DFT results

AsGaCl6 in R-3 | GGA-PBEsol | incompressibility: 33 GPa
Na3Sc2RhO6 in C2/m | r2SCAN meta-GGA | m_e* at 8° from [101]: 2.6 mₑ | electron effective mass along the b axis: 5.7 mₑ | m_e* at 5° from [10−1]: 5.9 mₑ
MgV2Ga4 in I4/mmm | r2SCAN meta-GGA | ω_p: 2.20 eV | root-mean-square Fermi velocity: 4.07 ×10⁵ m/s | ρλ: 44.5 ×10⁻¹⁶ Ω m² | ω_p,min: 1.99 eV | Drude plasma energy (maximum over directions): 2.29 eV | ρ × λ (best axis): 42.8 ×10⁻¹⁶ Ω m²
ZrFe3Ge2 in P63/mmc, (0001) surface | r2SCAN meta-GGA | electron work function: 2.6 eV
C10H10BrClN2OS in P-1 | r2SCAN+rVV10 | stiffness matrix element C44: 3.5 GPa | stiffness matrix element C55: 5.3 GPa | stiffness matrix element C66: 7.1 GPa | stiffness matrix element C14: 0.1 GPa | stiffness matrix element C15: 0.9 GPa | stiffness matrix element C16: 0.7 GPa
AlSnSe in R-3m | r2SCAN+rVV10 | total DOS at the Fermi energy calculated with SOC: 0.20 per eV per atom
tapiolite-(Mn) (manganese tantalate) | HSE06 hybrid DFT | max abs(m) in Mn atomic spheres: 4.21 Bohr magnetons
Zr2SnPt in C2/m, superlattice with 2/2 periodicity | HSE06 hybrid DFT (remark: doubtful: it includes the strain energy of another functional's geometry) | formation energy per atom: -0.9 eV atom⁻¹
double perovskite Sr2ZnMoO6 in I4/m, V_{Zn} center, defect formation energy minimized over growth conditions | r2SCAN with HSE06 band edges (remark: further charges may be stable) | defect formation energy E^f for a mid-gap Fermi level: 2.07 eV
MoIn4 in Im-3m | r2SCAN meta-GGA | formation energy per atom: -0.1 eV atom⁻¹
Ca3InN3 in Cmcm | r2SCAN meta-GGA | stiffness matrix element C44: 46.4 GPa | stiffness matrix element C55: 43.1 GPa | stiffness matrix element C66: 47.2 GPa
Nd(C4H10O4)Cl3·6H2O in P-1 | BSE on r2SCAN | X-ray linear dichroism (XLD) at the oxygen K edge: 3.59 Mb | Bethe-Salpeter exciton binding energy E_b of the first O 1s absorption peak: 2.6 eV
YSi0.267Ge0.733 in Cmcm, random alloy | r2SCAN meta-GGA | E_mix: 3.3 meV atom⁻¹ | mixing enthalpy interaction parameter: 0.034 eV per shared site | theoretical density: 5.54 g/cm^3 | volume expansion relative to Vegard's rule: -0.1 %
BaZnF6 in R-3m | r2SCAN meta-GGA | ΔE_hull: 75 meV atom⁻¹ | cohesion energy: 3.61 eV atom⁻¹ | theoretical density: 4.68 g/cm^3
Mn2BrCl3 in C2/m | r2SCAN+U+rVV10 | in-plane electron effective mass: 1.3 mₑ | electron DOS effective mass: 6.1 mₑ | electron effective density of states (Nc) at 300 K: 3.7e+20 cm^-3 | energy separation to the next conduction band of the same spin: 0.00 eV | hole effective mass m_h*: 1.7 mₑ | effective mass of holes within the layers: 1.1 mₑ
PrFeGe2 in Cmcm | mBEEF | calculated energy gap: 0.0 eV